Calculated properties

Q: What does r2SCAN and PBEsol+U give for Zn$_2$AlCr$_3$Se$_8$ (R-3m)?
A: The strongest infrared line is 267 cm-1, the strongest infrared line's intensity is 1234 km/mol, the total infrared intensity is 3180 km/mol and the highest polar longitudinal frequency is 345 cm-1.

Q: What does r²SCAN give for MgCdS$_2$ (Cm)?
A: The strongest infrared line is 331 cm-1, the strongest infrared line's intensity is 207 km/mol, the total infrared intensity is 1309 km/mol and the highest polar longitudinal frequency is 394 cm-1.

Task: estimate the r2SCAN+rVV10 and HSE06 result for AgSeO3 (#12).
Answer: strongest infrared line 601 cm-1, strongest infrared line's intensity 1035 km/mol, total infrared intensity 2811 km/mol and highest polar longitudinal frequency 821 cm-1

Q: What does r2SCAN+U and HSE06 give for KCrF3 (C2/m)?
A: The strongest infrared line is 509 cm-1, the strongest infrared line's intensity is 255 km/mol, the total infrared intensity is 1105 km/mol and the highest polar longitudinal frequency is 593 cm-1.